Simulation summary

LaBiRu2O7 (space group Imma) by DFT-r2SCAN → La 5d PDOS per atom integrated over occupied states 1.1, occupied La 5d band centre relative to E_F -4.92 eV, La 4f PDOS per atom integrated over occupied states 0.3, occupied La 4f band centre relative to E_F -3.67 eV, Bi 6s PDOS per atom integrated over occupied states 1.8, occupied Bi 6s band centre relative to E_F -9.52 eV
Ca6Pd2Al (space group Immm) by DFT-r2SCAN → Pd 4d PDOS per atom integrated over occupied states 9.7, occupied Pd 4d band centre relative to E_F -3.05 eV, Al 3p PDOS per atom integrated over occupied states 3.3, occupied Al 3p band centre relative to E_F -1.29 eV
Rb6ZnFeO5 (space group Cm) by r2SCAN+U → O 2p PDOS per atom integrated over occupied states 5.3, mean energy of the filled oxygen 2p states measured from the valence band edge -1.82 eV
PbMg(BO3)2 (space group R-3) by DFT-r2SCAN → Pb 6s PDOS per atom integrated over occupied states 1.0, mean energy of the filled lead 6s states measured from the valence band edge -7.38 eV, Pb 6p PDOS per atom integrated over occupied states 0.9, mean energy of the filled lead 6p states measured from the valence band edge -4.14 eV, B 2p PDOS per atom integrated over occupied states 1.0, mean energy of the filled boron 2p states measured from the valence band edge -4.23 eV
C12H10Br2N2Zn (space group P-1) by r2SCAN+rVV10 → N 2p PDOS per atom integrated over occupied states 3.7, mean energy of the filled nitrogen 2p states measured from the valence band edge -4.53 eV, H 1s PDOS per atom integrated over occupied states 0.7, mean energy of the filled hydrogen 1s states measured from the valence band edge -5.66 eV, Zn 3d PDOS per atom integrated over occupied states 10, mean energy of the filled zinc 3d states measured from the valence band edge -4.89 eV
CuGe3P4 (space group Pmn21) by DFT-r2SCAN → Cu 3d PDOS per atom integrated over occupied states 9.7, occupied Cu 3d band centre relative to E_F -3.72 eV, Ge 4s PDOS per atom integrated over occupied states 1.3, occupied Ge 4s band centre relative to E_F -10.47 eV, Ge 4p PDOS per atom integrated over occupied states 2.4, P 3p PDOS per atom integrated over occupied states 3.7
C34H20F4O2 (space group P-1) by r2SCAN+rVV10 → F 2p PDOS per atom integrated over occupied states 5.0, mean energy of the filled fluorine 2p states measured from the valence band edge -7.78 eV
Fe2Pt9Ga (space group P4/mmm) by DFT-r2SCAN → Ga 4p PDOS per atom integrated over occupied states 2.2, occupied Ga 4p band centre relative to E_F -5.02 eV
orthorhombic cobalt ditelluride by DFT-r2SCAN → Co 3d PDOS per atom integrated over occupied states 7.9, occupied Co 3d band centre relative to E_F -2.08 eV, Te 5s PDOS per atom integrated over occupied states 1.9, occupied Te 5s band centre relative to E_F -12.11 eV, Te 5p PDOS per atom integrated over occupied states 4.2, occupied Te 5p band centre relative to E_F -3.97 eV
Y4CoIn3 (space group P4/mmm) by DFT-r2SCAN → In 5p PDOS per atom integrated over occupied states 2.3, occupied In 5p band centre relative to E_F -2.12 eV
Y6ZnIn2 (space group P-62m) by DFT-r2SCAN → In 5p PDOS per atom integrated over occupied states 2.6, occupied In 5p band centre relative to E_F -1.51 eV
Au8GaSi2 (space group C2/m) by DFT-r2SCAN → Si 3p PDOS per atom integrated over occupied states 2.9, occupied Si 3p band centre relative to E_F -4.67 eV
MgIn(BO3)2 (space group R-3) by DFT-r2SCAN → In 5s PDOS per atom integrated over occupied states 0.5, occupied In 5s band centre relative to E_F -5.48 eV, In 5p PDOS per atom integrated over occupied states 0.7, occupied In 5p band centre relative to E_F -3.94 eV, B 2p PDOS per atom integrated over occupied states 1.0, occupied B 2p band centre relative to E_F -4.31 eV
ScZr2NiCu2Ga3 (space group Amm2) by DFT-r2SCAN → Sc 3d PDOS per atom integrated over occupied states 1.8, occupied Sc 3d band centre relative to E_F -1.83 eV, Zr 4d PDOS per atom integrated over occupied states 3.1, occupied Zr 4d band centre relative to E_F -1.97 eV, Ni 3d PDOS per atom integrated over occupied states 8.8, occupied Ni 3d band centre relative to E_F -2.12 eV
C20H18Cr (space group P21/c) by r2SCAN+rVV10 → Cr 3d PDOS per atom integrated over occupied states 4.7, mean energy of the filled chromium 3d states measured from the valence band edge -2.33 eV, C 2p PDOS per atom integrated over occupied states 3.1, mean energy of the filled carbon 2p states measured from the valence band edge -6.90 eV, H 1s PDOS per atom integrated over occupied states 0.6, mean energy of the filled hydrogen 1s states measured from the valence band edge -7.29 eV
CaAu3Ge (space group P4/nmm) by DFT-r2SCAN → Au 5d PDOS per atom integrated over occupied states 9.7, occupied Au 5d band centre relative to E_F -4.83 eV, Ge 4s PDOS per atom integrated over occupied states 1.6, occupied Ge 4s band centre relative to E_F -9.28 eV, Ge 4p PDOS per atom integrated over occupied states 3.4, occupied Ge 4p band centre relative to E_F -3.69 eV
La2Zn3Al6 (space group P-62m) by DFT-r2SCAN → La 5d PDOS per atom integrated over occupied states 2.5, occupied La 5d band centre relative to E_F -2.08 eV, La 4f PDOS per atom integrated over occupied states 0.1, occupied La 4f band centre relative to E_F -1.58 eV, Zn 3d PDOS per atom integrated over occupied states 9.9, occupied Zn 3d band centre relative to E_F -7.63 eV
orthorhombic barium difluoride by DFT-r2SCAN → Ba 5p PDOS per atom integrated over occupied states 5.9, mean energy of the filled barium 5p states measured from the valence band edge -8.31 eV, F 2p PDOS per atom integrated over occupied states 5.8, mean energy of the filled fluorine 2p states measured from the valence band edge -0.76 eV
Ba3PdAs (space group P21/c) by r2SCAN+rVV10 → Ba 5p PDOS per atom integrated over occupied states 6.0, occupied Ba 5p band centre relative to E_F -14.14 eV, Pd 4d PDOS per atom integrated over occupied states 9.7, occupied Pd 4d band centre relative to E_F -2.71 eV, As 4s PDOS per atom integrated over occupied states 1.8, occupied As 4s band centre relative to E_F -9.82 eV
La3FeAl3Si2 (space group P-62m) by DFT-r2SCAN → La 5d PDOS per atom integrated over occupied states 2.3, occupied La 5d band centre relative to E_F -2.30 eV, La 4f PDOS per atom integrated over occupied states 0.2, occupied La 4f band centre relative to E_F -1.53 eV, Fe 3d PDOS per atom integrated over occupied states 6.7, occupied Fe 3d band centre relative to E_F -2.30 eV
YIrSn2 (space group Cmcm) by DFT-r2SCAN → Y 4d PDOS per atom integrated over occupied states 2.1, occupied Y 4d band centre relative to E_F -3.01 eV, Ir 5d PDOS per atom integrated over occupied states 8.2, occupied Ir 5d band centre relative to E_F -3.10 eV, Sn 5s PDOS per atom integrated over occupied states 1.3, occupied Sn 5s band centre relative to E_F -8.30 eV
HfTi2Pd4As4 (space group Pm) by DFT-r2SCAN → Hf 5d PDOS per atom integrated over occupied states 3.0, occupied Hf 5d band centre relative to E_F -3.27 eV, Ti 3d PDOS per atom integrated over occupied states 2.9, occupied Ti 3d band centre relative to E_F -2.20 eV, Pd 4d PDOS per atom integrated over occupied states 9.2, occupied Pd 4d band centre relative to E_F -3.80 eV
Ca2TiO4 (space group Pnma) by DFT-r2SCAN → Ti 3d PDOS per atom integrated over occupied states 2.1, mean energy of the filled titanium 3d states measured from the valence band edge -1.98 eV, O 2p PDOS per atom integrated over occupied states 5.1, mean energy of the filled oxygen 2p states measured from the valence band edge -1.33 eV
Mg2CoBr6 (space group P-31m) by r2SCAN+U+rVV10 → Co 3d PDOS per atom integrated over occupied states 7.3, mean energy of the filled cobalt 3d states measured from the valence band edge -3.14 eV, Br 4p PDOS per atom integrated over occupied states 5.6, mean energy of the filled bromine 4p states measured from the valence band edge -1.65 eV
VB4O7 (space group Cmcm) by r2SCAN+U → V 3d PDOS per atom integrated over occupied states 3.4, mean energy of the filled vanadium 3d states measured from the valence band edge -0.90 eV, B 2p PDOS per atom integrated over occupied states 1.0, mean energy of the filled boron 2p states measured from the valence band edge -8.92 eV, O 2p PDOS per atom integrated over occupied states 4.7, mean energy of the filled oxygen 2p states measured from the valence band edge -6.51 eV
C22H26Cl2N6Pd (space group P-1) by r2SCAN+rVV10 → C 2p PDOS per atom integrated over occupied states 2.9, mean energy of the filled carbon 2p states measured from the valence band edge -5.13 eV, Cl 3p PDOS per atom integrated over occupied states 5.5, mean energy of the filled chlorine 3p states measured from the valence band edge -1.76 eV
BaSrPt2As2 (space group P-3m1) by r2SCAN+rVV10 → As 4p PDOS per atom integrated over occupied states 4.1, occupied As 4p band centre relative to E_F -3.04 eV
Sr2AgAu7 (space group P-4m2) by DFT-r2SCAN → Ag 4d PDOS per atom integrated over occupied states 9.9, occupied Ag 4d band centre relative to E_F -4.66 eV, Au 5d PDOS per atom integrated over occupied states 9.8, occupied Au 5d band centre relative to E_F -4.48 eV
ScPd6As (space group P4/mmm) by DFT-r2SCAN → As 4p PDOS per atom integrated over occupied states 3.3, occupied As 4p band centre relative to E_F -4.95 eV
SrZn2As2 (space group P-3m1) by DFT-r2SCAN → Zn 3d PDOS per atom integrated over occupied states 10, mean energy of the filled zinc 3d states measured from the valence band edge -7.35 eV, As 4s PDOS per atom integrated over occupied states 1.8, mean energy of the filled arsenic 4s states measured from the valence band edge -10.94 eV, As 4p PDOS per atom integrated over occupied states 4.8, mean energy of the filled arsenic 4p states measured from the valence band edge -2.66 eV
MnSc2VO6 (space group P1) by r2SCAN+U → Mn 3d PDOS per atom integrated over occupied states 5.1, mean energy of the filled manganese 3d states measured from the valence band edge -2.74 eV, Sc 3d PDOS per atom integrated over occupied states 1.2, mean energy of the filled scandium 3d states measured from the valence band edge -4.21 eV, V 3d PDOS per atom integrated over occupied states 2.9, mean energy of the filled vanadium 3d states measured from the valence band edge -3.56 eV
Ti8GaSi2 (space group C2/m) by DFT-r2SCAN → Si 3p PDOS per atom integrated over occupied states 3.2, occupied Si 3p band centre relative to E_F -3.22 eV